DFT results

Tl3Sb2AsTe6 (space group C2/m) was studied in HSE06 hybrid DFT, where its computed bandgap equals 0.41 eV. Within HSE06 hybrid DFT, TiV3O8 (space group P1) is found to have a computed bandgap of 1.89 eV. CdSbP (space group C2) was studied in HSE06 hybrid DFT, where its computed bandgap equals 0.71 eV. Within HSE06 hybrid DFT, PbVWO6 (space group C2) is found to have a computed bandgap of 2.34 eV. MgAl5S8 (space group F-43m) was studied in r2SCAN meta-GGA, where its computed bandgap equals 0.00 eV. Within HSE06 hybrid DFT, RbCr2F12 (space group P1) is found to have a computed bandgap of 0.10 eV. Within r2SCAN meta-GGA, Ti2NbPt (space group Ama2) is found to have a computed bandgap of 0.00 eV. Within r2SCAN meta-GGA, Li2Sr8B20O36(B2O5)(OH)2 (space group P-1) is found to have a computed bandgap of 4.92 eV. Fe2P2O7 (space group C2/m) (+1% uniaxial strain along [010], other dimensions held) was studied in HSE06 hybrid DFT (remark: doubtful: this method may have relaxed the cell to another structure than the given one), where its computed bandgap equals 1.27 eV. Within HSE06 hybrid DFT, Al5MoO9 (space group P-3) is found to have a computed bandgap of 3.19 eV. Within DFT (PBEsol), Mg3RuPd2Sn3 (space group P-62m) is found to have a computed bandgap of 0.00 eV. Within HSE06 hybrid DFT, Pb3Ga4O12 (space group P-1) is found to have a computed bandgap of 1.55 eV. Within HSE06 hybrid DFT, AcAgOS (space group P4/nmm) is found to have a computed bandgap of 2.19 eV. Within DFT (PBEsol), CsCuCl2 (space group R-3m) is found to have a computed bandgap of 3.21 eV. Within r2SCAN meta-GGA, Y2MnRu2 (space group Immm) is found to have a computed bandgap of 0.00 eV. Mg3BN3 (space group P4/mmm) was studied in r2SCAN meta-GGA, where its computed bandgap equals 0.66 eV.